First-principles data

r2SCAN meta-GGA gives half-Heusler HfRhBi a lowest optical phonon at the zone centre (negative if imaginary) of 135.5 cm⁻¹, a mean linear thermal expansion coefficient at 300 K of 7.698 10⁻⁶/K, a mean Grüneisen parameter at 300 K of 1.744, a heat capacity at constant pressure at 300 K of 72.93 J/(mol K) and an entropy at 298.15 K of 114.54 J/(mol K).
r2SCAN meta-GGA gives Dy4Ni13C4 (Cmmm) an energy above hull of 1 meV/atom, a states at Fermi level of 0.47 per eV per atom, an unenhanced Sommerfeld coefficient of 23.3 mJ/(mol K²) and a density of 9.17 g/cm³.
PBEsol+DMFT predicts that RhNi4Cu4 (I4/mmm) has an electronic heat capacity coefficient γ of 51.822 mJ/(mol K²).
r²SCAN+U gives AgCu3Co4O12 (Im-3) an energy above hull of 134 meV/atom, a states at Fermi level of 0.53 per eV per atom, an unenhanced Sommerfeld coefficient of 24.8 mJ/(mol K²) and a density of 6.75 g/cm³.
r²SCAN, quasi-harmonic to first order, at constant pressure, with the electrons' part, if any gives BeGa2O4 (R-3) a heat capacity at constant pressure at 300 K by r2SCAN of 117.6 J/(mol K).
PBEsol+DMFT predicts that Ta2Co3Au2 (R-3m) has an electronic heat capacity coefficient γ of 18.480 mJ/(mol K²).
r2SCAN meta-GGA predicts that La3Fe2Ge2N3 (I4/mmm) has an energy above hull of 0.0 meV/atom, a cohesive energy of 5.29 eV/atom, a states at Fermi level of 0.28 per eV per atom, an unenhanced Sommerfeld coefficient of 6.5 mJ/(mol K²) and a density of 7.05 g/cm³.
r2SCAN meta-GGA gives YFe2GaC (Cmcm) an energy above hull of 54 meV/atom, a cohesive energy of 5.08 eV/atom, a states at Fermi level of 0.42 per eV per atom, an unenhanced Sommerfeld coefficient of 4.95 mJ/(mol K²) and a density of 6.56 g/cm³.
r2SCAN meta-GGA gives V2Mo2Al3 (R-3m) a cohesive energy of 4.72 eV/atom, a states at Fermi level of 0.85 per eV per atom, an unenhanced Sommerfeld coefficient of 14.07 mJ/(mol K²) and a density of 6.15 g/cm³.
r2SCAN meta-GGA gives La2RhCu (Amm2) an energy above hull of 33 meV/atom, a cohesive energy of 4.78 eV/atom, a states at Fermi level of 0.69 per eV per atom, an unenhanced Sommerfeld coefficient of 6.52 mJ/(mol K²) and a density of 7.62 g/cm³.
PET-MAD, harmonic, on a structure that the potential relaxed and DFT didn't gives Mg4BAsSe4 (Cmc21) a ratio of the lowest phonon gap's upper edge to its lower (1 if there is no gap) by a learned potential of 1.18, a zero-point energy by a learned potential of 39.9 meV per atom and a vibrational entropy at 298 K by a learned potential of 295 J/(mol K).
r²SCAN+U gives Ca2MnTaO6 (P21/m) an isochoric heat capacity (50 K) of 24 J/(mol K), an isochoric heat capacity (100 K) of 80 J/(mol K), an isochoric heat capacity (200 K) of 158 J/(mol K), an isochoric heat capacity (298 K) of 196 J/(mol K), an isochoric heat capacity (600 K) of 233 J/(mol K) and an isochoric heat capacity (1000 K) of 243 J/(mol K).
PBEsol+DMFT gives Ni2ZnSnPb3 (Cm) an electronic heat capacity coefficient γ of 8.225 mJ/(mol K²).
PBEsol+DMFT gives YMn2C2 (I4/mmm) an electronic heat capacity coefficient γ of 17.945 mJ/(mol K²).
PBEsol+DMFT at 600 K with a fixed double counting predicts that Zr5NiSb3 (P63/mcm) has a magnetic ions' share of the states at the poorer edge of the gap by DMFT, taken as 0 if there is no gap or a wide band sets it of 0.00 % and an electronic heat capacity coefficient by DMFT of 18.18 mJ/(mol K²).
PBEsol+DMFT predicts that Ir2PdGa (P4/mmm) has an electronic heat capacity coefficient γ of 6.856 mJ/(mol K²).
PBEsol+DMFT gives LaYMn2Ru2P4 (C222) an electronic heat capacity coefficient γ of 15.53 mJ/(mol K²).
r²SCAN+rVV10, harmonic predicts that Cu2MgIn2S5 (C2221) has a ratio of the lowest phonon gap's upper edge to its lower (1 if there is no gap) by r2SCAN of 1.14, a zero-point energy by r2SCAN of 38.1 meV per atom and a vibrational entropy at 298 K by r2SCAN of 315 J/(mol K).
PBEsol+DMFT predicts that NiPdAg4 (Pmmm) has an electronic heat capacity coefficient γ of 10.938 mJ/(mol K²).
r2SCAN meta-GGA gives MnGa2SeS3 (P1) an isochoric heat capacity (50 K) of 44.8 J/(mol K), an isochoric heat capacity (100 K) of 93.1 J/(mol K), an isochoric heat capacity (200 K) of 142.1 J/(mol K), an isochoric heat capacity (298 K) of 158.2 J/(mol K), an isochoric heat capacity (600 K) of 170.1 J/(mol K) and an isochoric heat capacity (1000 K) of 172.9 J/(mol K).
r2SCAN meta-GGA predicts that BVO4 (I41/amd) has a lowest optical phonon at the zone centre (negative if imaginary) of 148.7 cm⁻¹, a mean linear thermal expansion coefficient at 300 K of 3.987 10⁻⁶/K, a thermal expansion coefficient across the c axis at 300 K of 4.314 10⁻⁶/K, a thermal expansion coefficient along the c axis at 300 K of 3.335 10⁻⁶/K, a mean Grüneisen parameter at 300 K of 1.073 and a heat capacity at constant pressure at 300 K of 88.26 J/(mol K).
r2SCAN meta-GGA gives Sr6Mg23 (Fm-3m) a vibrational entropy (50 K) of 102 J/(mol K), a vibrational entropy (100 K) of 345 J/(mol K), a vibrational entropy (200 K) of 745 J/(mol K), a vibrational entropy (298 K) of 1012 J/(mol K), a vibrational entropy (600 K) of 1505 J/(mol K) and a vibrational entropy (1000 K) of 1870 J/(mol K).
a learned potential, harmonic, on a structure that the potential relaxed and DFT didn't gives Nb5TcNi2B6 (Cm) (element: Tc) a ratio of the lowest phonon gap's upper edge to its lower (1 if there is no gap) by a learned potential of 1.31, a zero-point energy by a learned potential of 67.1 meV per atom, a vibrational entropy at 298 K by a learned potential of 245 J/(mol K), a mean frequency of Tc's vibrations by a learned potential of 190 cm⁻¹ and a root-mean-square displacement of Tc along one axis at 298 K by a learned potential of 0.052 Å.
r2SCAN meta-GGA predicts that MgGa5 (Cm) has an energy above hull of 129 meV/atom, a cohesive energy of 2.60 eV/atom, a states at Fermi level of 0.35 per eV per atom, an unenhanced Sommerfeld coefficient of 4.98 mJ/(mol K²) and a density of 5.69 g/cm³.
PBEsol+DMFT gives Ti2ZrMoS8 (P2/m) (under uniaxial strain of -0.75% in the [100] direction) an electronic heat capacity coefficient γ of 19.14 mJ/(mol K²).
r²SCAN+rVV10 predicts that Ba4Sb2O (I4mm) has an isochoric heat capacity (50 K) of 100.1 J/(mol K), an isochoric heat capacity (100 K) of 142.1 J/(mol K), an isochoric heat capacity (200 K) of 163.8 J/(mol K), an isochoric heat capacity (298 K) of 169.4 J/(mol K), an isochoric heat capacity (600 K) of 173.6 J/(mol K) and an isochoric heat capacity (1000 K) of 174.3 J/(mol K).
PBEsol+DMFT predicts that the (110) surface of NiSe (P42/mnm) (9.1 Å film) has an electronic heat capacity coefficient γ of 15.364 mJ/(mol K²).
r2SCAN meta-GGA gives SrAgGe (P-6m2) an energy above hull of 31 meV/atom, a cohesive energy of 3.32 eV/atom, a states at Fermi level of 0.36 per eV per atom, an unenhanced Sommerfeld coefficient of 2.58 mJ/(mol K²) and a density of 5.97 g/cm³.
r²SCAN+rVV10 gives InTe2 (Cmcm) an energy above hull of 67 meV/atom, a cohesive energy of 2.84 eV/atom, a states at Fermi level of 0.25 per eV per atom, an unenhanced Sommerfeld coefficient of 1.80 mJ/(mol K²), a density of 6.65 g/cm³ and a formation energy with spin-orbit coupling of -0.288 eV/atom.
r2SCAN meta-GGA predicts that ZnScAlS4 (Imma) has a vibrational entropy (50 K) of 11.2 J/(mol K), a vibrational entropy (100 K) of 46.2 J/(mol K), a vibrational entropy (200 K) of 121.8 J/(mol K), a vibrational entropy (298 K) of 179.9 J/(mol K), a vibrational entropy (600 K) of 294.7 J/(mol K) and a vibrational entropy (1000 K) of 382.2 J/(mol K).
r2SCAN meta-GGA predicts that La2Ru4Ge3P (P4mm) has an energy above hull of 3 meV/atom, a cohesive energy of 5.66 eV/atom, a states at Fermi level of 0.39 per eV per atom, an unenhanced Sommerfeld coefficient of 9.3 mJ/(mol K²) and a density of 8.41 g/cm³.
r2SCAN meta-GGA gives Sc5HfRh4 (P4/mmm) an energy above hull of 39 meV/atom, a cohesive energy of 5.65 eV/atom, a states at Fermi level of 0.53 per eV per atom, an unenhanced Sommerfeld coefficient of 12.5 mJ/(mol K²), a density of 7.58 g/cm³ and a formation energy with spin-orbit coupling of -0.825 eV/atom.